* YLuTa<sub>2</sub>O<sub>8</sub> (space group No. 3): LDA cell volume V 138.0 Å³, number of formula units Z 1
* ordered Ge<sub>0.25</sub>Sn<sub>0.75</sub>O<sub>2</sub> (space group No. 47): GGA-PBE cell volume V 142.0 Å³, number of atoms in the cell 12, volume per atom 11.83 Å³
* NbFe (space group No. 166): r²SCAN cell volume V (hexagonal axes) 1150 Å³, number of atoms in the cell 78
* NaNbS2 (space group P-6m2): vdW-DF-cx cell volume V (Z = 1) 71.73 Å³
* AcNbO<sub>4</sub> (space group No. 88): r2SCAN+rVV10 cell volume V 362.6 Å³, number of atoms in the cell 24, volume per atom 15.11 Å³
* BaAl<sub>4</sub> (space group No. 139): optB88-vdW cell volume V 240.6 Å³, number of formula units Z 2
* MgCdZn<sub>5</sub>S<sub>7</sub> (space group No. 160): MACE-MPA-0 (machine-learned potential) cell volume V (hexagonal axes) 900.7 Å³, number of atoms in the cell 42, volume per atom 21.44 Å³
* lithium niobate-type iron titanium trioxide: r²SCAN cell volume V (hexagonal axes) 307.5 Å³, number of formula units Z 6
* lanthanum fluoroselenide (LaSeF) (space group No. 194): r²SCAN cell volume V (Z = 2) 127.4 Å³
* TiSiC<sub>2</sub> (space group No. 115): MACE-MPA-0 (machine-learned potential) cell volume V (4 atoms) 46.24 Å³
* MgWSe<sub>4</sub> (space group No. 15): SCAN+rVV10 cell volume V 600.1 Å³, number of atoms in the cell 24
* Cu<sub>2</sub>SiTe<sub>3</sub> (space group No. 44): MACE-MPA-0 (machine-learned potential) cell volume V (Z = 2) 321.7 Å³
* Cs<sub>3</sub>KAg<sub>2</sub>Sb<sub>2</sub> (space group No. 6): HSE cell volume V 330.1 Å³, number of formula units Z 1, volume per atom 41.26 Å³
* Hf<sub>2</sub>TiN<sub>2</sub> (space group No. 12): GGA-PBEsol cell volume V (20 atoms) 255.3 Å³
* bismuth indate (BiInO<sub>3</sub>) (space group No. 155): GGA-PBE cell volume V (hexagonal axes, Z = 6) 455.7 Å³, volume per atom 15.19 Å³
* MgSiPAs (space group No. 24): PET-MAD-S 1.6 (machine-learned potential) cell volume V 354.6 Å³, number of formula units Z 4
* SnO (space group Cmce): r2SCAN+D3(BJ) cell volume V 283.4 Å³, number of formula units Z 8
* In2Ga2Al2Sb5As (space group P1): HSE cell volume V (12 atoms) 357.4 Å³, volume per atom 29.79 Å³
* spinel zinc indate (space group No. 227): PET-OMat-S (machine-learned potential) cell volume V (56 atoms) 741.9 Å³, volume per atom 13.25 Å³
* ZnSi<sub>7</sub>AsP (space group No. 160): r²SCAN cell volume V (hexagonal axes, 30 atoms) 610.5 Å³, volume per atom 20.35 Å³
* Hf<sub>3</sub>Zr<sub>2</sub>NbN<sub>6</sub> (space group No. 156): r²SCAN cell volume V (Z = 1) 139.1 Å³
* Lu<sub>2</sub>NiCrO<sub>6</sub> (space group No. 14): r2SCAN+U cell volume V (20 atoms) 211.8 Å³
* AuCu3-type LaBi<sub>3</sub>: GGA-PBE cell volume V (Z = 1) 126.9 Å³
* Cu3Zn2Ga (space group P-3m1): r²SCAN cell volume V 75.78 Å³, number of formula units Z 1